Calculated properties

Calculations on K2Ti2Sn2O7 in P-3m1, trigonal with r²SCAN yield a ΔHf of -2.5 eV atom⁻¹.

With r2SCAN+rVV10, we obtain for NaYOsH6 in F-43m a ΔHf of -0.6 eV atom⁻¹.

Calculations on BaPd2Sn in P63/mmc, hexagonal with r²SCAN yield a ΔHf of -0.7 eV atom⁻¹.

Calculations on Pd4AuTl3Se2 in I4/mmm, tetragonal with r2SCAN+rVV10 yield a ΔHf of -0.3 eV atom⁻¹.

With PBEsol, we obtain for HfTi3N4 in P-6m2 a ΔHf of -1.8 eV atom⁻¹.

Calculations on KAlTe2 in I4/mcm, tetragonal with r2SCAN+rVV10 yield a ΔHf of -1.0 eV atom⁻¹.

With r²SCAN, we obtain for LiMnIO6 in P312, trigonal a ΔHf of -1.2 eV atom⁻¹.

With r²SCAN, we obtain for KRu(CO3)2 in R-3, rhombohedral a ΔHf of -1.4 eV atom⁻¹.

With r²SCAN, we obtain for ScRh4Ir in C2/m, monoclinic a ΔHf of -0.4 eV atom⁻¹.

With r²SCAN, we obtain for Eu2Hf2O5S2 in I4/mmm, tetragonal a ΔHf of -3.1 eV atom⁻¹.

Calculations on Si8Ge7C in Pm, monoclinic with r²SCAN (remark: doubtful: it includes the strain energy of another functional's geometry) yield a ΔHf of 0.1 eV atom⁻¹.

Calculations on LuCoC2 in P4/nmm, tetragonal with r²SCAN yield a ΔHf of -0.3 eV atom⁻¹.

Calculations on NbRh in P63/mmc, hexagonal with PBEsol yield a ΔHf of 0.0 eV atom⁻¹.

Calculations on PbHgF6 in R-3, rhombohedral with r²SCAN yield a ΔHf of -1.9 eV atom⁻¹.

With r²SCAN, we obtain for CaZnPb in P63mc, hexagonal a ΔHf of -0.5 eV atom⁻¹.

Calculations on silica in P21/c, monoclinic with r2SCAN+rVV10 yield a ΔHf of -3.0 eV atom⁻¹. Experiment gives SiO2 (alpha, P3121) a formation enthalpy of -910.94 kJ/mol, or -3.1471 eV/atom (298 K).

With PBE, we obtain for TiWRuCu in P4mm, tetragonal (remark: doubtful: it includes the strain energy of another functional's geometry) a ΔHf of -0.1 eV atom⁻¹.

With r2SCAN+U, we obtain for zinc-blende CuCl in F-43m a ΔHf of -0.5 eV atom⁻¹. In experiments on CuCl (F-43m), the formation enthalpy is -135 kJ/mol, or -0.7 eV/atom (cubic).

Calculations on RbOH·3H2O in Pc, monoclinic (non-spin-polarized) with r2SCAN+rVV10 yield a ΔHf of -1.2 eV atom⁻¹.

Calculations on Li8O(BO3)2 in C2/c with r²SCAN yield a ΔHf of -2.3 eV atom⁻¹.

Calculations on LiCu2AsSe4 in I-4 with r2SCAN+rVV10 yield a ΔHf of -0.4 eV atom⁻¹.

With PBEsol, we obtain for Lu2ZrB6 in R-3m, rhombohedral a ΔHf of -0.9 eV atom⁻¹.

With HSE06, we obtain for ZnGeP2 in Pmc21 a ΔHf of -0.3 eV atom⁻¹. In the lab, ZnGeP2 (I-42d) shows a formation enthalpy of -96.7 kJ/mol.

With r²SCAN, we obtain for Mg3Ni5Ga2H3 in P4/mmm a ΔHf of -0.3 eV atom⁻¹.